First-principles data

* epsilon-ZrH<sub>2</sub>: r²SCAN mean atoms-in-molecules (AIM) basin volume for Zr 14.3 Å³, mean atoms-in-molecules (AIM) basin volume for H 6.6 Å³
* tetragonal Pd<sub>7</sub>GeP<sub>2</sub> (space group I4/mmm, tetragonal): r²SCAN mean atoms-in-molecules (AIM) basin volume for Pd 15.8 Å³, mean atoms-in-molecules (AIM) basin volume for Ge 14.5 Å³, mean atoms-in-molecules (AIM) basin volume for P 12.7 Å³
* tetragonal CeMgSbN (space group P4/nmm, tetragonal): r²SCAN mean atoms-in-molecules (AIM) basin volume for Ce 19.1 Å³, mean atoms-in-molecules (AIM) basin volume for Mg 6.8 Å³, mean atoms-in-molecules (AIM) basin volume for Sb 46.1 Å³, mean atoms-in-molecules (AIM) basin volume for N 13.9 Å³
* GeSi7 (space group P-43m): r²SCAN mean atoms-in-molecules (AIM) basin volume for Ge 23.1 Å³, mean atoms-in-molecules (AIM) basin volume for Si 20.1 Å³
* Y3Ag3Bi4 (space group I-43d): r2SCAN+rVV10 mean atoms-in-molecules (AIM) basin volume for Y 17.5 Å³, mean atoms-in-molecules (AIM) basin volume for Ag 23.1 Å³, mean atoms-in-molecules (AIM) basin volume for Bi 33.6 Å³
* orthorhombic TiNb<sub>2</sub>Si<sub>6</sub> (space group C222, orthorhombic): r²SCAN mean atoms-in-molecules (AIM) basin volume for Ti 9.7 Å³, mean atoms-in-molecules (AIM) basin volume for Nb 13.7 Å³, mean atoms-in-molecules (AIM) basin volume for Si 15.4 Å³
* monoclinic Ti<sub>4</sub>Ta<sub>2</sub>In<sub>3</sub>C<sub>3</sub> (space group C2/c, monoclinic): r²SCAN mean atoms-in-molecules (AIM) basin volume for Ti 10.1 Å³, mean atoms-in-molecules (AIM) basin volume for Ta 14.9 Å³, mean atoms-in-molecules (AIM) basin volume for In 24.5 Å³, mean atoms-in-molecules (AIM) basin volume for C 12.8 Å³
* La2CoSi3 (space group P6/mmm): r²SCAN mean atoms-in-molecules (AIM) basin volume for La 22.1 Å³, mean atoms-in-molecules (AIM) basin volume for Co 18.1 Å³, mean atoms-in-molecules (AIM) basin volume for Si 21.3 Å³
* monoclinic Hf<sub>3</sub>Pd<sub>7</sub> (space group C2/m, monoclinic): r²SCAN mean atoms-in-molecules (AIM) basin volume for Hf 12.9 Å³, mean atoms-in-molecules (AIM) basin volume for Pd 17.8 Å³
* monoclinic Sr<sub>2</sub>Ag<sub>2</sub>Zn<sub>3</sub> (space group C2/m, monoclinic): r²SCAN mean atoms-in-molecules (AIM) basin volume for Sr 21.8 Å³, mean atoms-in-molecules (AIM) basin volume for Ag 29.9 Å³, mean atoms-in-molecules (AIM) basin volume for Zn 23.2 Å³
* BaMg2Ag (space group R3m): r²SCAN mean atoms-in-molecules (AIM) basin volume for Ba 35.6 Å³, mean atoms-in-molecules (AIM) basin volume for Mg 18.6 Å³, mean atoms-in-molecules (AIM) basin volume for Ag 53.3 Å³
* La3Pd4Pt2Si6 (space group P4mm): r²SCAN mean atoms-in-molecules (AIM) basin volume for La 20.4 Å³, mean atoms-in-molecules (AIM) basin volume for Pd 19.8 Å³, mean atoms-in-molecules (AIM) basin volume for Pt 24.3 Å³, mean atoms-in-molecules (AIM) basin volume for Si 14.3 Å³
* ThIBr (space group P21/m): r2SCAN+rVV10 mean atoms-in-molecules (AIM) basin volume for Th 26.6 Å³, mean atoms-in-molecules (AIM) basin volume for I 39.3 Å³, mean atoms-in-molecules (AIM) basin volume for Br 33.1 Å³
* orthorhombic La<sub>4</sub>GeBiN (space group Cmcm, orthorhombic): r2SCAN+rVV10 mean atoms-in-molecules (AIM) basin volume for La 25.3 Å³, mean atoms-in-molecules (AIM) basin volume for Ge 41.2 Å³, mean atoms-in-molecules (AIM) basin volume for Bi 45.8 Å³, mean atoms-in-molecules (AIM) basin volume for N 15.0 Å³
* tetragonal Sr<sub>2</sub>EuCu<sub>2</sub>NbO<sub>8</sub> (space group I4/mcm, tetragonal): r2SCAN+U mean atoms-in-molecules (AIM) basin volume for Sr 16.2 Å³, mean atoms-in-molecules (AIM) basin volume for Eu 14.2 Å³, mean atoms-in-molecules (AIM) basin volume for Cu 9.5 Å³, mean atoms-in-molecules (AIM) basin volume for Nb 8.8 Å³, mean atoms-in-molecules (AIM) basin volume for O 12.5 Å³
* orthorhombic WFePt<sub>2</sub> (space group Pmmm, orthorhombic): r²SCAN mean atoms-in-molecules (AIM) basin volume for W 13.4 Å³, mean atoms-in-molecules (AIM) basin volume for Fe 10.4 Å³, mean atoms-in-molecules (AIM) basin volume for Pt 17.2 Å³